Computed values

| Compound | Symmetry | System | Method | Remark | Result |
|---|---|---|---|---|---|
| Al4 Rh5 Ta1 | P4/mmm, No. 123 | - | r²SCAN | - | average Bader charge of Ta 1.16 e; average Bader charge of Rh -1.91 e; average Bader charge of Al 2.10 e |
| Nb2 Ni3 Si1 | R-3m, No. 166 | neutral Nb vacancy, relative to the pure elements, supercell of 24 atoms | PET-OMat-S (machine-learned potential) | - | defect formation energy 2.12 eV |
| grossular (Ca3Al2Si3O12) | - | Ti substitutional on Al | r2SCAN with HSE06 band edges | - | spectral width of the emission at T = 300 K (h⁺ capture, initial q = 0) 0.76 eV |
| C4H12ORe | C2/c, No. 15 | - | r2SCAN+rVV10 | - | net magnetic moment μ 0.00 μB per atom |
| As1 La4 Te3 | Cmmm, No. 65 | - | r2SCAN+rVV10 | - | interband contribution to ε_2 at 3 eV 4.1; interband contribution to ε_2 at 5 eV 9.3 |
| Co1 Sn2 Zr6 | P-62m, No. 189 | - | r²SCAN | metallic, and in good metals electrons carry most of the heat | Pugh's ductility index (B/G) 1.94; speed of longitudinal sound waves 5.18 km s⁻¹; transverse sound velocity 2.87 km s⁻¹; average sound speed v_avg 3.19 km s⁻¹; T_D 342 K; lower limit of lattice thermal conductivity 0.79 W/m-K |
| FeGe2 | I4/mcm | - | optB88-vdW | - | mean atomic volume 14.4 Å³ per atom |
| Ag1 As1 S2 | Cc, No. 9 | - | r²SCAN | - | minimum arsenic–sulfur bond distance d_min 2.21 Å; minimum silver–sulfur bond distance d_min 2.59 Å |
| C16H20Cl2CuN8O6 | P-1, No. 2 | - | r2SCAN+rVV10 | - | net magnetic moment μ 0.02 μB per atom |
| O6 Rb1 Ta1 Te1 | Imma, No. 74 | - | r²SCAN | - | Rb 4p electron count per atom (filled states) 6.0; rubidium 4p band centre (filled states only, valence band top at zero) -8.66 eV; Ta 5d electron count per atom (filled states) 2.3; tantalum 5d band centre (filled states only, valence band top at zero) -3.51 eV; Te 5s electron count per atom (filled states) 0.6; tellurium 5s band centre (filled states only, valence band top at zero) -9.70 eV |
| O'3-sodium nickel oxide | - | - | r2SCAN+U | - | calculated minimum direct band gap 1.03 eV |
| ordered Mg2Zn0.5Hg0.5As2 | P3m1, No. 156 | 1:1 superlattice | r2SCAN+D3(BJ) | - | CBM effective mass 0.21 mₑ |
| P-43m Cu3NbS4(100) on Fm-3m Ba2MgWO6(100) | - | - | r2SCAN+rVV10 with HSE06 band edges | - | valence band offset (Cu3NbS4 relative to Ba2MgWO6) 0.400 eV; conduction band offset (Cu3NbS4 relative to Ba2MgWO6) -1.31 eV |
| amorphous HfAl2O5 | - | Sn on Hf's site, mean over sites, Fermi level at the valence band's top, against grey Sn and hcp Hf | r²SCAN | the same calculation in HSE06 failed its lab check; a learned potential made the glass | formation energy of the defect with charge +1 6.01 eV; formation energy of the defect with charge 0 6.22 eV; formation energy of the defect with charge -1 9.68 eV; formation energy of the defect with charge -2 12.48 eV |
| As2 Ba3 H3 Mg3 Sb1 | R3, No. 146 | - | HSE06 | - | calculated bandgap 2.37 eV |
| Mg4Se3S | Pmn21 | F on S's site | r2SCAN+rVV10 with HSE06 band edges | - | unpaired electron number in the q = +1 state 0.00; unpaired electron number in the q = 0 state 1; unpaired electron number in the q = -1 state 0.00 |